Computed values

AgPd₆Ba₁₂ (space group Im3̄, cubic) | r2SCAN | total magnetic moment per atom: 0.14 μB/atom
Ba2Mn2OSe2F2 (space group I4/mmm) | r2SCAN | total magnetic moment per atom: 0.00 μB/atom
MnYCl₆ (space group C2, monoclinic) | r²SCAN+U+rVV10 | total magnetic moment per atom: 0.50 μB/atom
Nb₂Mg₄O₉ (space group P3̄c1, trigonal) | r²SCAN+rVV10 | total magnetic moment per atom: 0.00 μB/atom
CrMgY₂O₆ (space group P1̄, triclinic) | r²SCAN+U | total magnetic moment per atom: 0.00 μB/atom
IrMgBa₃O₆ (space group R3̄c, rhombohedral) | r2SCAN | total magnetic moment per atom: 0.09 μB/atom
double perovskite Ba2MnWO6 (space group Fm-3m) | r²SCAN+U | total magnetic moment per atom: 0.00 μB/atom
Cu8Co (space group I4/mmm) | PBEsol+SOC | total magnetic moment per atom: 0.12 μB/atom
wurtz-stannite MgCu₂SiS₄ | r²SCAN+rVV10 | total magnetic moment per atom: 0.00 μB/atom
AlIrCrV (space group F4̄3m, cubic) | r2SCAN | total magnetic moment per atom: 0.25 μB/atom
Al₃TiZr₅ (space group P6₃/mcm, hexagonal) | r2SCAN | total magnetic moment per atom: 0.00 μB/atom
Mn₅B₆ (space group Cmmm, orthorhombic), ferromagnetic order | r2SCAN | total magnetic moment per atom: 1.02 μB/atom
Tm₃O₄F (space group C2/m, monoclinic) | r2SCAN (remark: 4f moments left out) | total magnetic moment per atom: 0.00 μB/atom
silver plumbite (Ag₂PbO₂) (space group C2/c, monoclinic) | r²SCAN+rVV10 | total magnetic moment per atom: 0.00 μB/atom
trigonal yttrium oxyfluoride | r²SCAN+rVV10 | total magnetic moment per atom: 0.00 μB/atom
MnCoNiSe₃ (space group P2₁/m, monoclinic) | r²SCAN+rVV10 | total magnetic moment per atom: 0.00 μB/atom